{"compound": "RhCoBaO6", "space_group": "P1", "method": "r²SCAN+U", "conduction-band density-of-states effective mass [m₀]": 6.4, "electron effective density of states (Nc) at 300 K [per cm³]": 4.1e+20, "CB1–CB2 separation within the CBM spin channel [eV]": 0.22, "hole effective mass mp* [m₀]": 7.5, "hole DOS effective mass [m₀]": 9.9, "valence band effective density of states Nv at 300 K [per cm³]": 7.8e+20}
{"compound": "TiK2Si6O15", "space_group": "P-1", "method": "DFT (r2SCAN)", "conduction-band density-of-states effective mass [m₀]": 17, "electron effective density of states (Nc) at 300 K [per cm³]": 1.8e+21, "energy separation to the next conduction band [eV]": 0.04, "hole effective mass mp* [m₀]": 5.1, "hole DOS effective mass [m₀]": 6.8, "valence band effective density of states Nv at 300 K [per cm³]": 4.4e+20}
{"compound": "stannite Cu2CdSnS4", "space_group": "I-42m", "method": "DFT (r2SCAN)", "conduction-band density-of-states effective mass [m₀]": 0.087, "electron effective density of states (Nc) at 300 K [per cm³]": 6.4e+17, "energy separation to the next conduction band [eV]": 1.90, "hole effective mass mp* [m₀]": 0.90, "hole DOS effective mass [m₀]": 1.7, "valence band effective density of states Nv at 300 K [per cm³]": 5.8e+19}
{"compound": "RbK2NaBr4", "space_group": "Cmcm", "method": "r²SCAN+rVV10", "conduction-band density-of-states effective mass [m₀]": 0.39, "electron effective density of states (Nc) at 300 K [per cm³]": 6.2e+18, "energy separation to the next conduction band [eV]": 0.62, "hole effective mass mp* [m₀]": 7.7, "hole DOS effective mass [m₀]": 8.5, "valence band effective density of states Nv at 300 K [per cm³]": 6.3e+20}
{"compound": "K4RuH6", "space_group": "R-3c", "method": "DFT (r2SCAN)", "conduction-band density-of-states effective mass [m₀]": 0.56, "electron effective density of states (Nc) at 300 K [per cm³]": 1e+19, "energy separation to the next conduction band [eV]": 0.73, "hole effective mass mp* [m₀]": 5.7, "hole DOS effective mass [m₀]": 9.9, "valence band effective density of states Nv at 300 K [per cm³]": 7.8e+20}
{"compound": "ilmenite-type TaLiO3", "method": "DFT (r2SCAN)", "conduction-band density-of-states effective mass [m₀]": 15, "electron effective density of states (Nc) at 300 K [per cm³]": 1.5e+21, "energy separation to the next conduction band [eV]": 0.01, "hole effective mass mp* [m₀]": 2.4, "hole DOS effective mass [m₀]": 8.1, "valence band effective density of states Nv at 300 K [per cm³]": 5.8e+20}
{"compound": "C10H11N3O2S", "space_group": "Cc", "method": "r²SCAN+rVV10", "conduction-band density-of-states effective mass [m₀]": 5.7, "electron effective density of states (Nc) at 300 K [per cm³]": 3.5e+20, "energy separation to the next conduction band [eV]": 0.06, "hole effective mass mp* [m₀]": 9.8, "hole DOS effective mass [m₀]": 13, "valence band effective density of states Nv at 300 K [per cm³]": 1.2e+21}
{"compound": "Np2O2Se", "space_group": "P-3m1", "method": "DFT (r2SCAN)", "conduction-band density-of-states effective mass [m₀]": 2.5, "electron effective density of states (Nc) at 300 K [per cm³]": 1e+20, "CB1–CB2 separation within the CBM spin channel [eV]": 0.12, "hole effective mass mp* [m₀]": 6.2, "hole DOS effective mass [m₀]": 14, "valence band effective density of states Nv at 300 K [per cm³]": 1.3e+21}